Compound	Space group	Case	experimental value	Method	Remark	Result
La5In3O	I4/mcm	-	-	r2SCAN	-	shear modulus 26.4 GPa; Young's modulus 66.5 GPa; Poisson ratio 0.26; density 6.31 g/cm³; hydrostatic bulk modulus 46.4 GPa; universal anisotropy index 0.65
49.3Bi2O3·50.7PbO glass	-	-	-	r2SCAN+rVV10	a learned potential made the glass; the cells have voids; this method failed its lab check; its conductivities tend to be low	Allen-Feldman thermal conductivity (600 K) 0.416 W/(m K)
orthorhombic Ni2Si	-	-	bulk modulus 147 GPa (orthorhombic Pbnm, x-ray diffraction)	RPBE, Reuss's bound, as under hydrostatic pressure	-	bulk modulus 171 GPa
RuI2Br	Amm2	-	-	r2SCAN+rVV10	-	interband ε2 (0.5 eV) 3.1; interband ε2 (0.75 eV) 2.8; interband ε2 (1 eV) 1.1; interband ε2 (1.25 eV) 1.6; interband ε2 (1.5 eV) 3.5; interband ε2 (2 eV) 5.2
C8H8Ag2N4O5S	P-1	-	-	r2SCAN+rVV10 shifted to the HSE06 gap	-	calculated onset above band gap 0.00 eV; direct absorption at 589 nm 0.00 per μm; efficiency of an ideal solar cell 0.5 μm thick by direct absorption 12.6 %
SrFeO2I	C2/m	-	-	HSE06	-	calculated band gap 2.61 eV
PbCu2GeO4	I222	-	-	r2SCAN	-	calculated smallest direct gap 1.370 eV
La4FeOS6	Cm	600 K	-	r2SCAN	-	cubic forces at classical thermal displacements percent of harmonic 25; four phonon percent of heat carrying phonons scattering 25; tunnelling percent of conductivity 61
Ta2RuPtSn2	I-42d	missing tantalum atom, growth conditions most conducive to defect formation	-	r2SCAN with HSE06 band edges	-	formation energy with Fermi level in mid gap 2.86 eV
NaPbSeI	R3m	-	-	r2SCAN	-	formation energy -1.10 eV per atom
MoN2H2	R3m	-	-	r2SCAN+rVV10	-	volume 7.9 Å³ per atom
Tl2Cu2NpS4	C2/m	-	-	r2SCAN	-	highest phonon frequency 301 cm-1; mean phonon frequency 144 cm-1; Debye temperature of the mean phonon frequency 275 K; widest phonon gap 53 cm-1; zero point energy 26.7 meV/atom; isochoric specific heat at 298 K 0.236 J/(g K)
Pb2RhOsO6	C2/m	-	-	HSE06	-	calculated band gap 0.70 eV
TmAu(110)/SrCaGe(100) interface	-	-	-	r2SCAN+rVV10 with HSE06 band edges	this method failed a lab check: a barrier's change between two metals on one substrate; 4f levels left out	electron barrier 0.398 eV; hole barrier 0.458 eV
Ba2PtGaO6	R-3m	-	-	r2SCAN	-	plasma frequency 0.85 eV; rms Fermi velocity 1.01 ×10⁵ m/s; resistivity times mean free path 74.8 ×10⁻¹⁶ Ω m²; lowest plasma frequency 0.84 eV; highest plasma frequency 0.87 eV; resistivity times mean free path along best axis 71.4 ×10⁻¹⁶ Ω m²
CaYAg6	C2/m	-	-	r2SCAN	-	resistivity times mean free path along worst axis 16.0 ×10⁻¹⁶ Ω m²
Mg2Cd4Se2S3Te	Cm	-	-	PBE0-1/3	-	calculated smallest direct gap 3.033 eV
Ba3Cu2O5	Immm	-	-	r2SCAN	-	rms displacement at 298 K (Ba, a) 0.080 Å; rms displacement at 298 K (Ba, b) 0.082 Å; rms displacement at 298 K (Ba, c) 0.079 Å; rms displacement at 298 K (Cu, a) 0.084 Å; rms displacement at 298 K (Cu, b) 0.073 Å; rms displacement at 298 K (Cu, c) 0.070 Å
BaSrRhGe	R3m	-	-	r2SCAN+rVV10	-	shear modulus 7.2 GPa; Young's modulus 19.8 GPa; Poisson ratio 0.37; density 4.81 g/cm³; hydrostatic bulk modulus 22.8 GPa; universal anisotropy index 6.9
YPd5Hg2	I4/mmm	-	-	r2SCAN	-	density 12.15 g/cm³; energy above competing phases 31 meV/atom; cohesive energy 3.72 eV/atom; states at Fermi level 0.41 per eV per atom
ordered Sc0.75In0.25N	Pm-3m	carbon substitutional on nitrogen (next to 6 Sc), doped with 6.25% carbon	-	r2SCAN	doubtful	net spin moment of the cell 0.412 μB; largest spin moment on one atom 0.071 μB
AgCuSb	F-43m	-	-	LDA	-	lowest optical phonon at the zone centre (negative if imaginary) 118.3 cm⁻¹
NiRh2S4	Fd-3m	-	-	r2SCAN	-	rms displacement along one axis at 0 K (Ni) 0.042 Å; rms displacement along one axis at 0 K (Rh) 0.035 Å; rms displacement along one axis at 0 K (S) 0.046 Å
NaLi2AgI4	I-42m	uniaxially strained by -3% along [110]	-	PBEsol	-	static dielectric constant 5.2
ordered Mg0.5Zn0.5Te	I-42d	ε_biax = +1% in the (110) plane	-	HSE06	-	volume 31.7 Å³ per atom
chalcopyrite MgSnAs2	-	-	-	HSEsol	-	formation energy -0.38 eV per atom
thiourea (CH4N2S) phase VI	Pnma	at 1.5 GPa	-	r2SCAN+D3(BJ)	-	longest distance from N to its first shell of neighbours 1.019 Å; change in volume -8.412 %
Cmcm Sr2Ta2O7(010) on P-4m2 InGaAs2(001) [zincblende (100)], fit 2	-	-	-	r2SCAN+rVV10	-	work of separation 0.697 J/m²; shortest distance across 2.27 Å; interface dipole -0.302 eV
Mo3S3Br	R-3	-	-	r2SCAN	-	formation energy -0.81 eV per atom
glassy Fe67Nb20B13	-	-	-	r2SCAN	a learned potential made the glass	density 7.79 g/cm³
CaCd2As2	P-3m1	-	-	r2SCAN+rVV10	-	bulk modulus 58 GPa
Li4IrO4	I4/m	-	-	PBEsol	not the ground state; without LO-TO splitting	highest zone-center phonon frequency 714 cm⁻¹